Simulation summary

Zn₃Ga₂Se₆ (#146) (calculated at 600 K) was studied in r2SCAN, where its lattice thermal conductivity equals 2.9 W/(m K), its isotopically pure lattice thermal conductivity equals 2.9 W/(m K), its lattice thermal conductivity in 100 nm grains equals 1.7 W/(m K), its lattice thermal diffusivity equals 1.7 mm²/s, its isochoric heat capacity equals 1.71 MJ/(m³ K) and its heat capacity weighted anharmonic linewidth percent of frequency equals 3.2.
KBiP₂S₆ (#4) (calculated at 300 K) was studied in r2SCAN, where its lattice thermal conductivity (a) equals 0.59 W/(m K), its lattice thermal conductivity (b) equals 0.52 W/(m K) and its lattice thermal conductivity (c) equals 0.40 W/(m K).
K3Y2ScS6 (C2/m) (at 600 K) was studied in r2SCAN+rVV10, where its lattice thermal conductivity equals 2.0 W/(m K), its isotopically pure lattice thermal conductivity equals 2.0 W/(m K), its lattice thermal conductivity in 100 nm grains equals 1.7 W/(m K), its lattice thermal diffusivity equals 1.2 mm²/s, its isochoric heat capacity equals 1.65 MJ/(m³ K) and its heat capacity weighted anharmonic linewidth percent of frequency equals 3.1.
Gd3WO6Cl3 (P63/m) (at 300 K) was studied in r2SCAN, where its lattice thermal conductivity (a) equals 1.5 W/(m K), its lattice thermal conductivity (b) equals 1.5 W/(m K) and its lattice thermal conductivity (c) equals 3.4 W/(m K).
FeB₄O₇ (#11) (calculated at 300 K) was studied in r2SCAN+U, where its lattice thermal conductivity (a) equals 10 W/(m K), its lattice thermal conductivity (b) equals 13 W/(m K) and its lattice thermal conductivity (c) equals 9.6 W/(m K).
Within r2SCAN+rVV10, V3WSe8 (Cm) (at 300 K) is found to have a lattice thermal conductivity of 17 W/(m K), an isotopically pure lattice thermal conductivity of 17 W/(m K), a lattice thermal conductivity in 100 nm grains of 8.4 W/(m K), a lattice thermal diffusivity of 9.0 mm²/s, an isochoric heat capacity of 1.87 MJ/(m³ K) and a heat capacity weighted anharmonic linewidth percent of frequency of 0.69.
Sr₂(CN₂)Cl₂ (#12) (calculated at 300 K) was studied in r2SCAN, where its lattice thermal conductivity equals 4.2 W/(m K), its isotopically pure lattice thermal conductivity equals 4.3 W/(m K), its lattice thermal conductivity in 100 nm grains equals 3.0 W/(m K), its lattice thermal diffusivity equals 2.7 mm²/s, its isochoric heat capacity equals 1.58 MJ/(m³ K) and its heat capacity weighted anharmonic linewidth percent of frequency equals 1.9.
Na₄MgGe₂Se₆ (#5) (calculated at 300 K) was studied in r2SCAN, where its lattice thermal conductivity (a) equals 1.2 W/(m K), its lattice thermal conductivity (b) equals 0.95 W/(m K) and its lattice thermal conductivity (c) equals 0.81 W/(m K).
Within r2SCAN, HoAuSn (#216) (calculated at 300 K) is found to have a lattice thermal conductivity of 7.1 W/(m K), an isotopically pure lattice thermal conductivity of 7.2 W/(m K), a lattice thermal conductivity in 100 nm grains of 4.1 W/(m K), a lattice thermal diffusivity of 4.4 mm²/s, an isochoric heat capacity of 1.64 MJ/(m³ K) and a heat capacity weighted anharmonic linewidth percent of frequency of 0.70.
manganese silicon nitride (#33) (calculated at 600 K) was studied in r2SCAN, where its lattice thermal conductivity equals 17 W/(m K), its isotopically pure lattice thermal conductivity equals 17 W/(m K), its lattice thermal conductivity in 100 nm grains equals 7.4 W/(m K), its lattice thermal diffusivity equals 5.0 mm²/s, its isochoric heat capacity equals 3.38 MJ/(m³ K) and its heat capacity weighted anharmonic linewidth percent of frequency equals 1.4.
Within r2SCAN, NaTbO₂ (#141) (calculated at 600 K) is found to have a lattice thermal conductivity of 3.2 W/(m K), an isotopically pure lattice thermal conductivity of 3.2 W/(m K), a lattice thermal conductivity in 100 nm grains of 2.1 W/(m K), a lattice thermal diffusivity of 1.1 mm²/s, an isochoric heat capacity of 2.88 MJ/(m³ K) and a heat capacity weighted anharmonic linewidth percent of frequency of 7.6.
Within r2SCAN, urusovite (CuAlO(AsO₄)) (calculated at 300 K) is found to have a lattice thermal conductivity (a) of 6.7 W/(m K), a lattice thermal conductivity (b) of 8.4 W/(m K) and a lattice thermal conductivity (c) of 5.7 W/(m K).